Calculated properties

When rhombohedral Pt3Te2 in No. 155 is calculated with r²SCAN+rVV10, with independent particles, the k_film(365 nm) is 2.03 and the optical constant n of the film at a wavelength of 365 nm is 2.33.